Calculated properties

| Formula | Symmetry | Method | Ratio of the lowest phonon gap's upper edge to its lower (1 if there is no gap) by r2SCAN | Zero-point energy by r2SCAN [meV per atom] | Vibrational entropy at 298 K by r2SCAN [J/(mol K)] |
|---|---|---|---|---|---|
| Ba2LuZrHO5 | Pmma | r2SCAN, harmonic | 1.07 | 60.2 | 257 |
| tetragonal InVO₄ | I4₁/a | r2SCAN, harmonic | 1.3 | 70.8 | 115.2 |